Crystal & Symmetry & System & Functional & Remark & Result \\
\hline
AsB$_{6}$N$_{5}$ & P31m, trigonal & - & DFT-PBEsol & - & mean electronic relative permittivity 5.892; mean lattice thermal conductivity at 300 K 118.4 W/(m K); lattice thermal conductivity across the c axis at 300 K 118.2 W/(m K); lattice thermal conductivity along the c axis at 300 K 118.7 W/(m K); mean lattice thermal conductivity at 300 K with a single isotope of each element 132.2 W/(m K); long-wavelength refractive index (mean over directions) 2.427 \\
Co$_{4}$IrZr & F-43m, cubic & neutral cobalt on the iridium site (CoIr), supercell of 24 atoms & PBEsol+DMFT & - & largest lasting moment of a d shell in the paramagnet 1.510 μB; largest instantaneous moment of a d shell 1.832 μB \\
V2Te2O9 & P21/c & C on O's site, site 4e at 0.19 0.64 0.95 & r²SCAN with HSE06 band edges & further charges may be stable & zero phonon line (hole capture at charge +3) 2.31 eV; relaxation energy (hole capture at charge +3) 1.77 eV \\
ZrNb2 & I4/mmm & - & DFT-r2SCAN & - & interband ε2 (0.5 eV) 125; interband ε2 (0.75 eV) 68; interband ε2 (1 eV) 43; interband ε2 (1.25 eV) 26; interband ε2 (1.5 eV) 29; interband ε2 (2 eV) 20 \\
Be$_{3}$F$_{9}$RbZn & P-6c2, hexagonal & oxygen replacing fluorine (OF), Wyckoff 6k, (x, y, z) = (0.42, 0.28, 0.25), lowest defect E$_{f}$ over the allowed chemical potential range & r²SCAN with HSE06 band edges & - & formation energy with Fermi level in mid gap 1.91 eV \\
CaEu2YbAs2O & Immm & - & DFT-HSE06 & - & calculated least direct gap 0.19 eV \\
ferroelectric LiNbO$_{3}$ & - & positive charge carriers (holes) & r²SCAN + SOC & - & Seebeck coefficient at 600 K (doping 1e+18 per cm³) 878 μV/K; Seebeck coefficient at 600 K (doping 1e+19 per cm³) 679 μV/K; Seebeck coefficient at 600 K (doping 1e+20 per cm³) 481 μV/K; Seebeck coefficient at 600 K (doping 1e+21 per cm³) 286 μV/K \\
Cu3Au-type Ir$_{3}$Ti & - & +2% equibiaxial strain in (001), other strain components zero & DFT-PBEsol & - & density of states within about 0.2 eV of the Fermi level 0.711 states/eV per atom; mean Fermi velocity 4.660 10⁵ m/s; energy relative to the unstrained cell 23.69 meV/atom; mean in-plane stress, positive in tension 13.11 GPa \\
Ca$_{2}$MnO$_{6}$Sb & P-1, triclinic & - & r²SCAN+U & - & mean on site force constant (Ca) 127 N/m; mean on site force constant (Mn) 299 N/m; mean on site force constant (Sb) 583 N/m; mean on site force constant (O) 195 N/m \\
C$_{17}$H$_{21}$N & P-1, triclinic & - & r²SCAN+rVV10 & - & bulk over shear modulus 2.31; longitudinal sound speed 3.71 km/s; transverse sound speed 1.94 km/s; mean sound speed 2.17 km/s; Debye temperature 321 K; minimum lattice thermal conductivity 1.0 W/(m K) \\
Al$_{11}$Ba & I4$_{1}$/amd, tetragonal & - & DFT-r2SCAN & - & interband ε2 (3 eV) 9.6; interband ε2 (5 eV) 2.6 \\
AlCoMn$_{2}$ & F-43m, cubic & shear strain of +1.5% between the [110] and [001] directions & DFT-PBEsol & doubtful & lowest optical phonon at the zone centre (negative if imaginary) 252.9 cm⁻¹ \\